Task: estimate the r2SCAN+SOC result for Fe1 Pd6 Te1 in P4/mmm.
Answer: theoretical maximum energy product 36 kJ/m³ and spin magnetization 0.43 T